Simulation summary

Compound  Space group  System  Theory  Remark  Result
NbO  Pm-3m, #221  at 600 K  r²SCAN  -  phonon frequency below which 50% of the heat is carried 155 cm⁻¹; phonon frequency below which 90% of the heat is carried 250 cm⁻¹
AgMg$_{2}$GaO$_{4}$  I-42m, #121  +1.12% shear strain between [001] and [100]  HSE06  -  average distance from each atom to its closest neighbor 1.944 Å; shortest bond length from O to its first coordination sphere 1.850 Å; longest O–X distance (X = first-shell neighbor) 1.998 Å
Ce(OH)$_{2}$Cl  P2$_{1}$/m, #11  -  r2SCAN+U  -  mean atomic volume 13.1 Å3/atom
HgAs$_{2}$  P-3m1, #164  hole transport  r2SCAN + SOC  The undoped crystal's own electrons and holes change the coefficient by 10 μV/K or more up to 10¹⁸ per cm³ at 300 K, up to 10¹⁹ at 600 K and up to 10²⁰ at 900 K, and the second set's often at heavier doping and lower temperature too. Those values, of which some even have their sign reversed, hang on the gap, and on giving electrons and holes the same relaxation time. r2SCAN usually makes a gap too narrow. HSE06 gives these bands a gap of 0.26 eV  Seebeck coefficient at 900 K and a carrier concentration of 1e+18 cm⁻³ -74 uV/K; Seebeck coefficient at 900 K and a carrier concentration of 1e+19 cm⁻³ -35 uV/K; Seebeck coefficient at 900 K and a carrier concentration of 1e+20 cm⁻³ 148 uV/K; Seebeck coefficient at 900 K and a carrier concentration of 1e+21 cm⁻³ 59 uV/K
Al<sub>2</sub>AuGaYb  I4mm  -  r²SCAN  -  unscreened plasma energy of the conduction electrons 4.47 eV; lowest unscreened intraband plasma energy over electric-field directions 4.40 eV; position of the lowest plasmon resonance 13.79 eV; α$_{s}$ (opaque sample) 41 %; daylight transmittance of a 10 nm film 19 %; hyperbolic bandwidth 0.00 eV
La2In2Sn  C2/m  -  r²SCAN  -  α$_{s}$ (opaque sample) 46 %; daylight transmittance of a 10 nm film 24 %; hyperbolic bandwidth 0.00 eV; average imaginary part of the interband relative permittivity (800–2500 nm) 34
HfTiCu$_{2}$Si$_{4}$  P4mm, #99  -  r²SCAN  metallic, and in good metals electrons carry most of the heat  Pugh's ratio B/G 1.49; longitudinal acoustic velocity 6.30 km/s; S-wave velocity V$_{S}$ 3.75 km/s; average sound speed v$_{avg}$ 4.15 km/s; Debye temperature θ$_{D}$ 508 K; lower limit of lattice thermal conductivity 1.3 W/m-K
FrAu  Fm-3m  -  r²SCAN  -  formation energy -0.25 eV per atom
C$_{11}$H$_{16}$N$_{2}$O$_{6}$Zn  P1, #1  -  r2SCAN+rVV10  -  minimum H–O interatomic distance 0.98 Å; minimum N–H interatomic distance 1.03 Å; minimum H–C interatomic distance 1.08 Å; minimum C–O interatomic distance 1.25 Å; minimum N–C interatomic distance 1.34 Å; shortest C–C bond length 1.38 Å
MgSn$_{5}$O$_{6}$  P4mm, #99  -  PBEsol+D3(BJ)  doubtful: it includes the strain energy of another functional's geometry  formation energy -1.54 eV per atom
C$_{24}$H$_{38}$Si$_{2}$  P-1, #2  -  r2SCAN+rVV10  -  minimum C–H interatomic distance 1.08 Å; shortest C–C bond length 1.36 Å; minimum Si–C interatomic distance 1.87 Å
WO$_{2}$I$_{2}$  P4/mmm, #123  -  r2SCAN+rVV10  -  electric field gradient (EFG) V$_{zz}$ at tungsten nuclei 57.8 ×10²¹ V/m²; W quadrupolar asymmetry parameter η$_{Q}$ 0.00; electric field gradient (EFG) V$_{zz}$ at oxygen nuclei -3.83 ×10²¹ V/m²; O quadrupolar asymmetry parameter η$_{Q}$ 0.41; abs(C$_{Q}$) for O 2.37 MHz; highest zero-field quadrupole resonance frequency of the O nuclei 0.690 MHz
C4H4O2  P-1  -  r2SCAN+rVV10  -  mean Bader effective charge Q$_{B}$ of C 0.38 e; mean Bader effective charge Q$_{B}$ of H 0.23 e; mean Bader effective charge Q$_{B}$ of O -1.23 e
KPtS$_{2}$O$_{9}$  P-1, #2  -  r²SCAN  -  calculated electronic band gap 0.00 eV
amorphous Si73Y27 oxynitride with 48% N  -  -  r2SCAN+rVV10  a learned potential made the glass; this method failed its lab check; its conductivities tend to be low  k$_{AF}$ (T = 600 K) 1.11 W/m-K
Hf2Pt3  I4/mmm  -  r²SCAN  -  unscreened plasma energy of the conduction electrons 4.88 eV; lowest unscreened intraband plasma energy over electric-field directions 4.13 eV; position of the lowest plasmon resonance 12.70 eV; α$_{s}$ (opaque sample) 51 %; daylight transmittance of a 10 nm film 42 %; hyperbolic bandwidth 0.00 eV
ScPd$_{6}$In$_{5}$  Cmmm, #65  -  r²SCAN  -  mean atomic volume 17.4 Å3/atom
ZrCrAs  P-62m, #189  -  r²SCAN  -  electric field gradient (EFG) V$_{zz}$ at zirconium nuclei -4.28 ×10²¹ V/m²; Zr quadrupolar asymmetry parameter η$_{Q}$ 0.15; abs(C$_{Q}$) for Zr 18.2 MHz; highest zero-field quadrupole resonance frequency of the Zr nuclei 5.44 MHz; electric field gradient (EFG) V$_{zz}$ at chromium nuclei 1.07 ×10²¹ V/m²; Cr quadrupolar asymmetry parameter η$_{Q}$ 0.22
Na$_{3}$Ca$_{2}$MoO$_{6}$  C2/m, #12  -  r2SCAN+U  -  effective mass of holes in the b direction 31 m0; m$_{h}$* at 13° from [101] 42 m0
ZrMoS$_{2}$Te$_{2}$  P-6m2, #187  -  rVV10  -  lowest Γ-point phonon frequency excluding acoustic modes (imaginary reported as negative) 24.56 cm⁻¹
Ag$_{2}$PdGaF$_{6}$  P-1, #2  -  r²SCAN  -  average spin moment per Pd atom including induced moments 1 μ_B
MgCd$_{2}$O$_{3}$  P-3m1, #164  -  r²SCAN  -  one-dimensional rms displacement of Mg atoms at 0 K 0.052 Å; one-dimensional rms displacement of Cd atoms at 0 K 0.035 Å; one-dimensional rms displacement of O atoms at 0 K 0.057 Å
Sb$_{2}$OSe$_{2}$  C2/m, #12  -  HSE06 + SOC  -  undoped electrical conductivity over relaxation time at 900 K 0.0064 ×10¹⁸ per Ω m s
NbPd$_{2}$(110) surface  Immm, #71  outermost layer NbPd$_{2}$, subsurface NbPd$_{2}$  r²SCAN  -  electron work function 4.68 eV